First-principles data

crystal  space group  method  result
NbOIBr₂  C2  r2SCAN+rVV10  electron effective mass for density of states calculations 7.5 m₀; effective density of states in the conduction band at 300 K 5.1e+20 per cm³; splitting between the lowest and second-lowest conduction bands 0.07 eV; hole effective mass 2.3 m₀; DOS effective mass m*_DOS (holes) 3.0 m₀; effective valence band density of states (300 K) 1.3e+20 per cm³
Ca₂Hf₃S₈  C2/m  DFT (r2SCAN)  electron effective mass for density of states calculations 1.2 m₀; effective density of states in the conduction band at 300 K 3.5e+19 per cm³; splitting between the lowest and second-lowest conduction bands 0.10 eV; hole effective mass 1.2 m₀; DOS effective mass m*_DOS (holes) 3.8 m₀; effective valence band density of states (300 K) 1.9e+20 per cm³
C₁₆H₁₆I₂O₁₄Zn₂  C2  r2SCAN+rVV10  electron effective mass for density of states calculations 17 m₀; effective density of states in the conduction band at 300 K 1.7e+21 per cm³; splitting between the lowest and second-lowest conduction bands 0.19 eV; hole effective mass 6.8 m₀; DOS effective mass m*_DOS (holes) 5.6 m₀; effective valence band density of states (300 K) 3.3e+20 per cm³
K₂NaH₂IO₆·4H₂O  P1̄  r2SCAN+rVV10  electron effective mass for density of states calculations 0.82 m₀; effective density of states in the conduction band at 300 K 1.9e+19 per cm³; splitting between the lowest and second-lowest conduction bands 0.67 eV; hole effective mass 25 m₀; DOS effective mass m*_DOS (holes) 12 m₀; effective valence band density of states (300 K) 1.1e+21 per cm³
K₆CoS₄  P6₃mc  r2SCAN+rVV10  electron effective mass for density of states calculations 1.5 m₀; effective density of states in the conduction band at 300 K 4.7e+19 per cm³; energy separation to the next conduction band of the same spin 0.26 eV; hole effective mass 22 m₀; DOS effective mass m*_DOS (holes) 16 m₀; effective valence band density of states (300 K) 1.5e+21 per cm³
CaMg₂FeH₈  P3̄m1  DFT (r2SCAN)  electron effective mass for density of states calculations 1.8 m₀; effective density of states in the conduction band at 300 K 6.1e+19 per cm³; splitting between the lowest and second-lowest conduction bands 1.14 eV; hole effective mass 9.0 m₀; DOS effective mass m*_DOS (holes) 18 m₀; effective valence band density of states (300 K) 2e+21 per cm³
SrGaSiH  P3m1  DFT (r2SCAN)  electron effective mass for density of states calculations 0.99 m₀; effective density of states in the conduction band at 300 K 2.5e+19 per cm³; splitting between the lowest and second-lowest conduction bands 1.17 eV; hole effective mass 0.55 m₀; DOS effective mass m*_DOS (holes) 0.74 m₀; effective valence band density of states (300 K) 1.6e+19 per cm³
Zr2ON2  P1  DFT (r2SCAN)  electron effective mass for density of states calculations 0.70 m₀; effective density of states in the conduction band at 300 K 1.5e+19 per cm³; splitting between the lowest and second-lowest conduction bands 0.66 eV; hole effective mass 2.5 m₀; DOS effective mass m*_DOS (holes) 4.7 m₀; effective valence band density of states (300 K) 2.6e+20 per cm³
C12H14Br2N2PdS  P-1  r2SCAN+rVV10  electron effective mass for density of states calculations 2.6 m₀; effective density of states in the conduction band at 300 K 1.1e+20 per cm³; splitting between the lowest and second-lowest conduction bands 0.02 eV; hole effective mass 32 m₀; DOS effective mass m*_DOS (holes) 14 m₀; effective valence band density of states (300 K) 1.4e+21 per cm³
BaCdV₂O₇  Pnma  DFT (r2SCAN)  electron effective mass for density of states calculations 7.1 m₀; effective density of states in the conduction band at 300 K 4.7e+20 per cm³; splitting between the lowest and second-lowest conduction bands 0.00 eV; hole effective mass 3.5 m₀; DOS effective mass m*_DOS (holes) 5.2 m₀; effective valence band density of states (300 K) 3e+20 per cm³
Rb₂BiHBr₆  Cm  r2SCAN+rVV10  electron effective mass for density of states calculations 2.4 m₀; effective density of states in the conduction band at 300 K 9.1e+19 per cm³; splitting between the lowest and second-lowest conduction bands 0.37 eV; hole effective mass 1.7 m₀; DOS effective mass m*_DOS (holes) 2.7 m₀; effective valence band density of states (300 K) 1.1e+20 per cm³
Na₂Cu₄S₃  C2/m  DFT (r2SCAN)  electron effective mass for density of states calculations 0.40 m₀; effective density of states in the conduction band at 300 K 6.3e+18 per cm³; splitting between the lowest and second-lowest conduction bands 1.31 eV; hole effective mass 0.50 m₀; DOS effective mass m*_DOS (holes) 1.1 m₀; effective valence band density of states (300 K) 2.7e+19 per cm³
Fe₃Al₂Si₃O₁₂  Cc  r2SCAN+U  electron effective mass for density of states calculations 35 m₀; effective density of states in the conduction band at 300 K 5.1e+21 per cm³; energy separation to the next conduction band of the same spin 0.00 eV; energy distance to the bottom of the conduction band of opposite spin 0.00 eV; hole effective mass 27 m₀; DOS effective mass m*_DOS (holes) 15 m₀
Ba2ZnWO6  Fm-3m  DFT (r2SCAN)  electron effective mass for density of states calculations 3.6 m₀; effective density of states in the conduction band at 300 K 1.7e+20 per cm³; splitting between the lowest and second-lowest conduction bands 0.65 eV; hole effective mass 1.0 m₀; DOS effective mass m*_DOS (holes) 9.6 m₀; effective valence band density of states (300 K) 7.4e+20 per cm³
BP₄S₃Br₃  P2₁/m  r2SCAN+rVV10  electron effective mass for density of states calculations 4.1 m₀; effective density of states in the conduction band at 300 K 2.1e+20 per cm³; splitting between the lowest and second-lowest conduction bands 0.00 eV; hole effective mass 3.1 m₀; DOS effective mass m*_DOS (holes) 3.3 m₀; effective valence band density of states (300 K) 1.5e+20 per cm³
KC6OF5·2H2O  C2/c  r2SCAN+rVV10  electron effective mass for density of states calculations 0.74 m₀; effective density of states in the conduction band at 300 K 1.6e+19 per cm³; splitting between the lowest and second-lowest conduction bands 1.12 eV; hole effective mass 4.3 m₀; DOS effective mass m*_DOS (holes) 5.5 m₀; effective valence band density of states (300 K) 3.3e+20 per cm³